DFT-r2SCAN predicts that MoNb2Si2 (P4/mbm) (remark: metallic, and in good metals electrons carry most of the heat) has an electronic thermal conductivity by Wiedemann Franz at 300 K of 18 W/(m K), a bulk over shear modulus of 1.66, a longitudinal sound speed of 7.31 km/s, a transverse sound speed of 4.23 km/s, a mean sound speed of 4.69 km/s, a Debye temperature of 562 K and a minimum lattice thermal conductivity of 1.4 W/(m K).
DFT-r2SCAN predicts that Sn4Pt2Pd (R-3m) (remark: metallic, and in good metals electrons carry most of the heat) has an electronic thermal conductivity by Wiedemann Franz at 300 K of 63 W/(m K), a bulk over shear modulus of 3.03, a longitudinal sound speed of 3.95 km/s, a transverse sound speed of 1.89 km/s, a mean sound speed of 2.13 km/s, a Debye temperature of 229 K and a minimum lattice thermal conductivity of 0.56 W/(m K).
DFT-r2SCAN gives WTi (Amm2) (remark: metallic, and in good metals electrons carry most of the heat) an electronic thermal conductivity by Wiedemann Franz at 300 K of 26 W/(m K), a bulk over shear modulus of 2.75, a longitudinal sound speed of 5.03 km/s, a transverse sound speed of 2.49 km/s, a mean sound speed of 2.79 km/s, a Debye temperature of 330 K and a minimum lattice thermal conductivity of 0.87 W/(m K).
r²SCAN+rVV10 gives InTi3Se6 (R-3) (remark: metallic, and in good metals electrons carry most of the heat) an electronic thermal conductivity by Wiedemann Franz at 300 K (r2SCAN) of 5.8 W/(m K), a bulk over shear modulus of 1.44, a longitudinal sound speed of 3.30 km/s, a transverse sound speed of 1.98 km/s, a mean sound speed of 2.19 km/s, a Debye temperature of 222 K and a minimum lattice thermal conductivity of 0.47 W/(m K).
DFT-r2SCAN predicts that CuCa4 (C2/m) (remark: metallic, and in good metals electrons carry most of the heat) has an electronic thermal conductivity by Wiedemann Franz at 300 K of 33 W/(m K), a bulk over shear modulus of 2.79, a longitudinal sound speed of 3.80 km/s, a transverse sound speed of 1.87 km/s, a mean sound speed of 2.10 km/s, a Debye temperature of 192 K and a minimum lattice thermal conductivity of 0.39 W/(m K).
DFT-HSE06 predicts that Sc2SiTe (R-3m) (remark: without scattering by electrons; metallic, and in good metals electrons carry most of the heat; the lattice part leaves out scattering by electrons, so may be too high) has an electronic thermal conductivity by Wiedemann Franz at 300 K (r2SCAN) of 34.00 W/(m K), a lattice thermal conductivity along a at 300 K by the Boltzmann equation in HSE06 of 8.29 W/(m K), a lattice thermal conductivity along b at 300 K by the Boltzmann equation in HSE06 of 8.29 W/(m K), a lattice thermal conductivity along c at 300 K by the Boltzmann equation in HSE06 of 8.17 W/(m K), a mean lattice thermal conductivity with one isotope of each element at 300 K by the Boltzmann equation in HSE06 of 8.61 W/(m K) and a lattice thermal conductivity in its best direction at 300 K by the Boltzmann equation in HSE06 of 8.29 W/(m K).
DFT-r2SCAN predicts that Rh3Zr5 (P63/mcm) (remark: metallic, and in good metals electrons carry most of the heat) has an electronic thermal conductivity by Wiedemann Franz at 300 K of 4.2 W/(m K), a bulk over shear modulus of 4.42, a longitudinal sound speed of 4.86 km/s, a transverse sound speed of 2.03 km/s, a mean sound speed of 2.29 km/s, a Debye temperature of 255 K and a minimum lattice thermal conductivity of 0.69 W/(m K).
DFT-r2SCAN predicts that Sn2ZnNiLa (P4/nmm) (remark: metallic, and in good metals electrons carry most of the heat) has an electronic thermal conductivity by Wiedemann Franz at 300 K of 34 W/(m K), a longitudinal sound speed of 4.05 km/s and a minimum lattice thermal conductivity of 0.58 W/(m K).
DFT-r2SCAN predicts that AgCuSc (I4mm) (remark: metallic, and in good metals electrons carry most of the heat) has an electronic thermal conductivity by Wiedemann Franz at 300 K of 67 W/(m K), a bulk over shear modulus of 2.43, a longitudinal sound speed of 4.76 km/s, a transverse sound speed of 2.45 km/s, a mean sound speed of 2.75 km/s, a Debye temperature of 320 K and a minimum lattice thermal conductivity of 0.82 W/(m K).
DFT-r2SCAN predicts that Al3Cu2Sr (P6/mmm) (remark: metallic, and in good metals electrons carry most of the heat) has an electronic thermal conductivity by Wiedemann Franz at 300 K of 73 W/(m K), a bulk over shear modulus of 1.34, a longitudinal sound speed of 6.02 km/s, a transverse sound speed of 3.68 km/s, a mean sound speed of 4.06 km/s, a Debye temperature of 462 K and a minimum lattice thermal conductivity of 1.1 W/(m K).
DFT-r2SCAN predicts that IrY2Si (Amm2) (remark: metallic, and in good metals electrons carry most of the heat) has an electronic thermal conductivity by Wiedemann Franz at 300 K of 11 W/(m K), a bulk over shear modulus of 3.11, a longitudinal sound speed of 4.33 km/s, a transverse sound speed of 2.06 km/s, a mean sound speed of 2.31 km/s, a Debye temperature of 246 K and a minimum lattice thermal conductivity of 0.60 W/(m K).
DFT-r2SCAN predicts that Rh2SrB2N (I4/mmm) (remark: metallic, and in good metals electrons carry most of the heat) has an electronic thermal conductivity by Wiedemann Franz at 300 K of 51 W/(m K), a bulk over shear modulus of 2.52, a longitudinal sound speed of 6.26 km/s, a transverse sound speed of 3.19 km/s, a mean sound speed of 3.57 km/s, a Debye temperature of 458 K and a minimum lattice thermal conductivity of 1.3 W/(m K).
DFT-r2SCAN predicts that PtNi (I41/amd) (remark: metallic, and in good metals electrons carry most of the heat) has an electronic thermal conductivity by Wiedemann Franz at 300 K (PBEsol) of 120 W/(m K), a bulk over shear modulus of 3.04, a transverse sound speed of 2.19 km/s, a mean sound speed of 2.46 km/s, a Debye temperature of 310 K and a minimum lattice thermal conductivity of 0.89 W/(m K).
DFT-r2SCAN gives AgPtPd2 (Cmmm) (remark: metallic, and in good metals electrons carry most of the heat) an electronic thermal conductivity by Wiedemann Franz at 300 K of 85 W/(m K), a bulk over shear modulus of 3.09, a longitudinal sound speed of 4.37 km/s, a transverse sound speed of 2.08 km/s, a mean sound speed of 2.33 km/s, a Debye temperature of 279 K and a minimum lattice thermal conductivity of 0.76 W/(m K).
DFT-r2SCAN predicts that RuTi3 (Immm) (remark: metallic, and in good metals electrons carry most of the heat) has an electronic thermal conductivity by Wiedemann Franz at 300 K of 17 W/(m K), a bulk over shear modulus of 1.92, a longitudinal sound speed of 6.38 km/s, a transverse sound speed of 3.54 km/s, a mean sound speed of 3.94 km/s, a Debye temperature of 469 K and a minimum lattice thermal conductivity of 1.2 W/(m K).
DFT-r2SCAN predicts that AlMgY2 (P4/mmm) (remark: metallic, and in good metals electrons carry most of the heat) has an electronic thermal conductivity by Wiedemann Franz at 300 K of 21 W/(m K), a bulk over shear modulus of 1.45, a longitudinal sound speed of 5.33 km/s, a transverse sound speed of 3.19 km/s, a mean sound speed of 3.53 km/s, a Debye temperature of 359 K and a minimum lattice thermal conductivity of 0.76 W/(m K).
DFT-r2SCAN predicts that MgHfSb (P4/nmm) (remark: metallic, and in good metals electrons carry most of the heat) has an electronic thermal conductivity by Wiedemann Franz at 300 K of 47 W/(m K), a bulk over shear modulus of 1.74, a longitudinal sound speed of 4.19 km/s, a transverse sound speed of 2.39 km/s, a mean sound speed of 2.66 km/s, a Debye temperature of 279 K and a minimum lattice thermal conductivity of 0.62 W/(m K).
DFT-r2SCAN gives NbSn2 (Fddd) (remark: metallic, and in good metals electrons carry most of the heat) an electronic thermal conductivity by Wiedemann Franz at 300 K of 5.6 W/(m K), a bulk over shear modulus of 2.12, a longitudinal sound speed of 4.57 km/s, a transverse sound speed of 2.46 km/s, a mean sound speed of 2.75 km/s, a Debye temperature of 290 K and a minimum lattice thermal conductivity of 0.66 W/(m K).
DFT-r2SCAN gives Mo3V3Ge2 (R32) (remark: metallic, and in good metals electrons carry most of the heat) an electronic thermal conductivity by Wiedemann Franz at 300 K of 15 W/(m K), a bulk over shear modulus of 1.81, a longitudinal sound speed of 6.78 km/s, a transverse sound speed of 3.83 km/s, a mean sound speed of 4.26 km/s, a Debye temperature of 525 K and a minimum lattice thermal conductivity of 1.4 W/(m K).
DFT-r2SCAN predicts that Al5RhRu4 (P4/mmm) (remark: metallic, and in good metals electrons carry most of the heat) has an electronic thermal conductivity by Wiedemann Franz at 300 K of 81 W/(m K), a bulk over shear modulus of 1.87, a longitudinal sound speed of 6.85 km/s, a transverse sound speed of 3.83 km/s, a mean sound speed of 4.26 km/s, a Debye temperature of 537 K and a minimum lattice thermal conductivity of 1.4 W/(m K).
DFT-r2SCAN gives InRhZr (P-62m) (remark: metallic, and in good metals electrons carry most of the heat) an electronic thermal conductivity by Wiedemann Franz at 300 K of 5.1 W/(m K), a bulk over shear modulus of 4.66, a longitudinal sound speed of 4.35 km/s, a transverse sound speed of 1.78 km/s, a mean sound speed of 2.01 km/s, a Debye temperature of 225 K and a minimum lattice thermal conductivity of 0.62 W/(m K).
DFT-r2SCAN gives CrB-type AlZr (Cmcm) (remark: metallic, and in good metals electrons carry most of the heat) an electronic thermal conductivity by Wiedemann Franz at 300 K of 25 W/(m K), a bulk over shear modulus of 1.54, a longitudinal sound speed of 6.54 km/s, a transverse sound speed of 3.86 km/s, a mean sound speed of 4.28 km/s, a Debye temperature of 472 K and a minimum lattice thermal conductivity of 1.1 W/(m K).
DFT-r2SCAN predicts that InRh4MgSc2 (P4/mmm) (remark: metallic, and in good metals electrons carry most of the heat) has an electronic thermal conductivity by Wiedemann Franz at 300 K of 95 W/(m K), a bulk over shear modulus of 2.09, a longitudinal sound speed of 5.47 km/s, a transverse sound speed of 2.96 km/s, a mean sound speed of 3.30 km/s, a Debye temperature of 390 K and a minimum lattice thermal conductivity of 1.0 W/(m K).
DFT-r2SCAN predicts that Pd5ZnSe (P4/mmm) (remark: metallic, and in good metals electrons carry most of the heat) has an electronic thermal conductivity by Wiedemann Franz at 300 K of 25 W/(m K), a bulk over shear modulus of 2.92, a longitudinal sound speed of 4.65 km/s, a transverse sound speed of 2.25 km/s, a mean sound speed of 2.53 km/s, a Debye temperature of 301 K and a minimum lattice thermal conductivity of 0.81 W/(m K).
DFT-r2SCAN gives PbTm3C (Pm-3m) (remark: metallic, and in good metals electrons carry most of the heat) an electronic thermal conductivity by Wiedemann Franz at 300 K of 24 W/(m K), a bulk over shear modulus of 1.30, a longitudinal sound speed of 4.10 km/s, a transverse sound speed of 2.53 km/s, a mean sound speed of 2.79 km/s, a Debye temperature of 296 K and a minimum lattice thermal conductivity of 0.65 W/(m K).
DFT-r2SCAN predicts that PtCuAuZn (Pmmm) (remark: metallic, and in good metals electrons carry most of the heat) has an electronic thermal conductivity by Wiedemann Franz at 300 K of 140 W/(m K), a bulk over shear modulus of 2.78, a longitudinal sound speed of 4.19 km/s, a transverse sound speed of 2.07 km/s, a mean sound speed of 2.32 km/s, a Debye temperature of 284 K and a minimum lattice thermal conductivity of 0.79 W/(m K).
DFT-r2SCAN predicts that ScMgCu4 (F-43m) (remark: metallic, and in good metals electrons carry most of the heat) has an electronic thermal conductivity by Wiedemann Franz at 300 K of 55 W/(m K), a bulk over shear modulus of 2.03, a longitudinal sound speed of 5.49 km/s, a transverse sound speed of 2.99 km/s, a mean sound speed of 3.34 km/s, a Debye temperature of 410 K and a minimum lattice thermal conductivity of 1.1 W/(m K).
DFT-r2SCAN predicts that Ga5Pd2Sr (Immm) (remark: metallic, and in good metals electrons carry most of the heat) has an electronic thermal conductivity by Wiedemann Franz at 300 K of 31 W/(m K), a bulk over shear modulus of 2.11, a longitudinal sound speed of 4.24 km/s, a transverse sound speed of 2.28 km/s, a mean sound speed of 2.55 km/s, a Debye temperature of 286 K and a minimum lattice thermal conductivity of 0.69 W/(m K).
DFT-r2SCAN predicts that AlNiP (F-43m) (remark: metallic, and in good metals electrons carry most of the heat) has an electronic thermal conductivity by Wiedemann Franz at 300 K of 28 W/(m K), a bulk over shear modulus of 2.84, a longitudinal sound speed of 6.74 km/s, a transverse sound speed of 3.30 km/s, a mean sound speed of 3.70 km/s, a Debye temperature of 465 K and a minimum lattice thermal conductivity of 1.3 W/(m K).
DFT-r2SCAN gives Ag2Sr (Imma) (remark: metallic, and in good metals electrons carry most of the heat) an electronic thermal conductivity by Wiedemann Franz at 300 K of 72 W/(m K), a bulk over shear modulus of 2.48, a longitudinal sound speed of 3.30 km/s, a transverse sound speed of 1.69 km/s, a mean sound speed of 1.89 km/s, a Debye temperature of 191 K and a minimum lattice thermal conductivity of 0.43 W/(m K).
DFT-r2SCAN predicts that Sc2GeTe (P63/mmc) (remark: metallic, and in good metals electrons carry most of the heat) has an electronic thermal conductivity by Wiedemann Franz at 300 K (PBEsol) of 34 W/(m K), a bulk over shear modulus of 1.58, a longitudinal sound speed of 5.13 km/s, a transverse sound speed of 3.01 km/s, a mean sound speed of 3.33 km/s, a Debye temperature of 347 K and a minimum lattice thermal conductivity of 0.76 W/(m K).
DFT-r2SCAN gives AgPdSr2P2 (P-6m2) (remark: metallic, and in good metals electrons carry most of the heat) an electronic thermal conductivity by Wiedemann Franz at 300 K (PBEsol) of 43 W/(m K), a bulk over shear modulus of 1.90, a longitudinal sound speed of 4.66 km/s, a transverse sound speed of 2.59 km/s, a mean sound speed of 2.89 km/s, a Debye temperature of 304 K and a minimum lattice thermal conductivity of 0.68 W/(m K).